DFT results

| Compound | Symmetry | System | Functional | Remark | Result |
|---|---|---|---|---|---|
| MnRhIrO6 | P-31c | - | r2SCAN+U | metallic, and in good metals electrons carry most of the heat | Pugh's ratio B/G 2.15; speed of sound (longitudinal) 4.64 km s⁻¹; shear wave velocity 2.48 km s⁻¹; Debye-averaged speed of sound 2.77 km s⁻¹; T_D 376 K; minimum lattice thermal conductivity 1.1 W m-1 K-1 |
| IO6Sr2Tl | R3, rhombohedral | - | r2SCAN | - | 6s orbital population per Tl atom (occupied states) 1.8; VBM-referenced center of mass of the occupied Tl 6s partial DOS -3.15 eV; 6p orbital population per Tl atom (occupied states) 0.7; VBM-referenced center of mass of the occupied Tl 6p partial DOS -2.59 eV; 5p orbital population per I atom (occupied states) 1.4; VBM-referenced center of mass of the occupied I 5p partial DOS -6.05 eV |
| Na3VBr6 | C2 | (100) surface, 6.7 Å film | PET-OMat-S (machine-learned potential) | doubtful: the cells may differ in a second way, such as a distortion that only some of them made, so their differences needn't come from the stated change | surface energy 0.1 J/m2 |
| YZr2Co3 | P4/mmm | - | r2SCAN | - | imaginary dielectric function ε_2 (interband only) at 0.5 eV 41; imaginary dielectric function ε_2 (interband only) at 0.75 eV 24; imaginary dielectric function ε_2 (interband only) at 1 eV 15; imaginary dielectric function ε_2 (interband only) at 1.25 eV 12; imaginary dielectric function ε_2 (interband only) at 1.5 eV 12; imaginary dielectric function ε_2 (interband only) at 2 eV 18 |
| Na4Cl3Br | Pm-3m | - | BEEF-vdW | - | formation energy from the elements -1.9 eV per atom |
| Pt3Sn4Y2Zn | P-4m2, tetragonal | - | r2SCAN | - | unscreened free-carrier plasma energy ħω_p 4.50 eV; unscreened plasma energy (minimum over polarisation directions) 3.90 eV; lowest plasmon energy 14.20 eV; opaque-surface solar absorptance α_sol 45 %; T_lum (film thickness 10 nm) 26 %; hyperbolic window width 0.00 eV |
| Ca3STe2 | P-3m1, trigonal | - | r2SCAN+rVV10 | - | phonon free energy at 50 K 27 meV atom⁻¹; phonon free energy at 100 K 23 meV atom⁻¹; phonon free energy at 200 K 2 meV atom⁻¹; phonon free energy at 298 K -31 meV atom⁻¹; phonon free energy at 600 K -173 meV atom⁻¹; phonon free energy at 1000 K -421 meV atom⁻¹ |
| ClNdTe | P4/nmm, tetragonal | - | HSE06 | - | conductivity-to-relaxation-time ratio (undoped, a direction, 600 K) 0.00044 ×10¹⁸ per Ω m s; conductivity-to-relaxation-time ratio (undoped, a direction, 900 K) 0.020 ×10¹⁸ per Ω m s; relaxation-time-normalized electrical conductivity of the undoped crystal parallel to the c axis at 600 K 0.00011 ×10¹⁸ per Ω m s; relaxation-time-normalized electrical conductivity of the undoped crystal parallel to the c axis at 900 K 0.0049 ×10¹⁸ per Ω m s |
| O5PV | P21/c, monoclinic | - | r2SCAN | - | electron effective mass along [010] 1.7 m0; electron mass 8° off the a-axis 2.3 m0; electron effective mass along a direction 8° from the reciprocal axis c* 7.7 m0 |
| Rb3Ce(PO4)2 | P-3m1 | - | r2SCAN+U | - | magnetic moment per atom 0.1 μ_B/atom |
| C4UW4 | P4/m, tetragonal | - | r2SCAN | - | 6d orbital population per U atom (occupied states) 2.6; 5f orbital population per U atom (occupied states) 2.9; uranium 5f band centre (filled states only, Fermi level at zero) -1.20 eV; 5d orbital population per W atom (occupied states) 4.7; tungsten 5d band centre (filled states only, Fermi level at zero) -4.17 eV; 2p orbital population per C atom (occupied states) 3.2 |
| CrCuSrTe3 | Cmcm, orthorhombic | - | r2SCAN+rVV10 | - | elastic stiffness constant C11 99.8 GPa; elastic stiffness constant C12 42.0 GPa; elastic stiffness constant C13 21.4 GPa; elastic stiffness constant C22 63.3 GPa; elastic stiffness constant C23 27.7 GPa; elastic stiffness constant C33 90.0 GPa |
| AuH3K4 | Fmmm, orthorhombic | - | SevenNet-0 (machine-learned potential) | - | formation energy from the elements -0.2 eV per atom |
| CaLi2NpS4 | I-4m2, tetragonal | - | r2SCAN shifted to the HSE06 gap | - | refractive index at 589 nm (E ⊥ c) 2.51; RI at 589 nm (along c) 2.56 |
| Al2Au7Cu3 | P-1, triclinic | - | r2SCAN | - | Cu–Au nearest-neighbor distance 2.47 Å; first-neighbor distance r(Cu–Cu) 2.49 Å; Au–Al nearest-neighbor distance 2.59 Å |
| Ti2N | P-3m1 | +3.6% shear strain between [11-20] and [1-100] | HSE03 | - | lowest zone-center optical phonon frequency (negative if imaginary) 200.7 1/cm |
| ScPt9In2 | P4/mmm | - | r2SCAN | - | Fermi-level DOS projected onto Sc 3d orbitals (per eV per Sc atom) 0.20; Fermi-level DOS projected onto Pt 5d orbitals (per eV per Pt atom) 0.82; Fermi-level DOS projected onto In 5s orbitals (per eV per In atom) 0.10; Fermi-level DOS projected onto In 5p orbitals (per eV per In atom) 0.085 |
| CaCuSb | P63/mmc, hexagonal | point defect Te(Sb) | r2SCAN with HSE06 band edges | - | (+/0) thermodynamic transition level above the valence band edge 0.28 eV; (+/0) thermodynamic transition level below the conduction band edge 0.01 eV |
| Ca2Mg3Ni2 | C2/m | - | r2SCAN | - | hyperbolic window width 0.00 eV; mean imaginary dielectric constant ε₂ due to interband transitions at wavelengths of 800 to 2500 nm 34 |
| Cs3Ho3PuS8 | R-3m, rhombohedral | - | HSE06 | 4f levels left out | calculated lowest direct bandgap 2.08 eV |
| In4SbP3 | Amm2 | - | r2SCAN+rVV10 | - | ρ_calc 5.06 g/cm^3; formation energy with respect to competing phases 47 meV atom⁻¹; energy of cohesion 3.27 eV per atom; density of states at the Fermi level 0.00 per eV per atom |
| AlB2Mn5Zr2 | P4/mbm, tetragonal | - | r2SCAN | - | cell volume per atom 13 A^3/atom |
| La3Rh2Si3 | Cmcm | - | r2SCAN | - | L* 74; CIE 1976 a* coordinate 0.00; CIELAB b* 3; CIELAB chroma 3 |
| CaH6N3Rb | C2/c, monoclinic | - | r2SCAN | has imaginary modes | most negative phonon frequency -35 1/cm; max. phonon frequency 3494 1/cm |
| Cd2Pb4SSe3Te2 | Cm, monoclinic | - | PBEsol | - | isotropic aggregate V_S 1.639 km s⁻¹; elastic Debye temperature θ_D 181.6 K |
| YAu | Cmcm | - | PBEsol with spin–orbit coupling | - | ħΩ_p 3.5 eV; ⟨v_F²⟩^(1/2) 0.40 ×10⁶ m/s; logarithmic moment ω_ln of the Eliashberg function 10 meV; λ-weighted rms phonon frequency √⟨ω²⟩ 13 meV; Eliashberg function moment 2∫ω α²F(ω) dω 58 meV²; median phonon energy weighted by α²F(ω)/ω 11 meV |
| monoclinic O2Zr | - | Hf(Zr)–Y(Zr) pair | HSE06 | - | E_bind (energy cost of separating the pair) for Hf(Zr)^{0} + Y(Zr)^{0} → (Hf(Zr)–Y(Zr))^{0} 0.01 eV; E_bind (energy cost of separating the pair) for Hf(Zr)^{0} + Y(Zr)^{-} → (Hf(Zr)–Y(Zr))^{-} 0.01 eV |
| B4KRh6 | P6/mmm, hexagonal | - | r2SCAN | - | magnetic moment per atom 0.0 μ_B/atom |
| AcBr6PbTl | P42nm, tetragonal | - | r2SCAN+rVV10 | - | 6s orbital population per Tl atom (occupied states) 2.0; VBM-referenced center of mass of the occupied Tl 6s partial DOS -3.25 eV; 6p orbital population per Tl atom (occupied states) 0.8; 6s orbital population per Pb atom (occupied states) 2.0; VBM-referenced center of mass of the occupied Pb 6s partial DOS -6.60 eV; 6p orbital population per Pb atom (occupied states) 1.3 |
| GaInSn2 | P4/mmm, tetragonal | - | PBEsol | - | in-plane ρλ product 7.023 10⁻¹⁶ Ω m²; c-axis resistivity–mean free path product 8.065 10⁻¹⁶ Ω m² |
| MnNiRuZn | P4mm, tetragonal | - | r2SCAN | - | imaginary dielectric function ε_2 (interband only) at 0.5 eV 54; imaginary dielectric function ε_2 (interband only) at 0.75 eV 41; imaginary dielectric function ε_2 (interband only) at 1 eV 35; imaginary dielectric function ε_2 (interband only) at 1.25 eV 28; imaginary dielectric function ε_2 (interband only) at 1.5 eV 33; imaginary dielectric function ε_2 (interband only) at 2 eV 30 |
| Ba3Ga3Si(001) surface | Imm2, orthorhombic | terminated by Ba over Ga | r2SCAN | - | mean surface excess energy per unit area 0.27 J/m2; tensile surface stress averaged over both faces and all in-plane directions 0.7 N/m |